Simulation summary

Task: estimate the r2SCAN result for orthorhombic MgCuP (space group Pnma).
Answer: conventional cell volume 176.0 Å³ and number of formula units Z 4

Q: What does rev-vdW-DF2 give for hexagonal WReTe<sub>4</sub> (space group P-6m2)?
A: The unit cell volume (6 atoms) is 154.1 Å³ and the volume per atom is 25.69 Å³.